Computed values

With DFT-r2SCAN, we obtain for A15 BiNb3 a unit cell volume (8 atoms) of 153.5 Å³ and a volume per atom of 19.19 Å³.

With r²SCAN+rVV10, we obtain for Pr4O3I4 (#25) a unit cell volume of 305.7 Å³ and a number of atoms in the cell of 11.